Formula; Symmetry; Case; Method; Result
MgSnN2; I-42d; Co on Sn's site; r2SCAN with HSE06 band edges; "Ec − ε(+2/+1) 1.87 eV; ε(+1/0) − Ev 1.19 eV; donor ionization energy (+1/0) 0.98 eV; acceptor ionization energy (0/−1) 1.83 eV"
La4Zr3O12; P1; Ni on Zr's site, site 1a at 0.84 0.7 0.46; r2SCAN with HSE06 band edges; "Ec − ε(+4/+3) 4.96 eV; ε(+3/+1) − Ev 1.11 eV; Ec − ε(+3/+1) 4.36 eV; ε(−1/−2) − Ev 2.10 eV; Ec − ε(−1/−2) 3.37 eV"
BF2KO; P2_1/c; sulfur at the fluorine position (S_F), site multiplicity 4, Wyckoff letter e, coordinates 0.09 0.72 0.37; r2SCAN with HSE06 band edges; "Ec − ε(+3/+2) 7.97 eV; ε(+2/+1) − Ev 1.32 eV; Ec − ε(+2/+1) 6.79 eV; ε(+1/0) − Ev 2.41 eV; donor ionization energy (+1/0) 5.70 eV"